Simulation summary

crystal; space group; case; functional; result
K2RuO3(OH)2; #19; -; r2SCAN; "single-crystal elastic constant C11 56.1 GPa; single-crystal elastic constant C12 19.3 GPa; single-crystal elastic constant C13 26.9 GPa; single-crystal elastic constant C22 56.5 GPa; single-crystal elastic constant C23 16.7 GPa; single-crystal elastic constant C33 41.7 GPa"
La2Fe2O3S2; #139; spin-paired calculation; MVS; average DOS within approximately ±0.2 eV of the Fermi level 1.044 states/eV per atom
cupric nitrate (Cu(NO3)2); #2; -; r²SCAN with spin–orbit coupling; spin-only saturation magnetization μ₀M_s 0.12 T
Y5SiSe4; #87; -; PBEsol; average volume per atom 23 Å³ per atom